We ran PET-MAD-S 1.6 (machine-learned potential) on Cd1 Cu1 Si1 (P6₃/mmc) and found that its lowest optical-branch frequency at the BZ center (negative for an imaginary mode) is 22.74 1/cm. When hexagonal sodium phosphide is calculated with PBEsol, the lowest optical-branch frequency at the BZ center (negative for an imaginary mode) is 87.24 1/cm. When BiHg2BeF7 (Pc) is calculated with HSE06, the total magnetic moment per atom is 0.0 μB per atom. In the lab, NaSO2 (P2/c) shows a density of 2.37 g/cm³. When NaSO2 (P2/c) is calculated with r2SCAN+rVV10, the D_calc is 2.53 g/cc, the formation energy with respect to competing phases is 186 meV/atom and the cohesion energy is 4.05 eV atom⁻¹.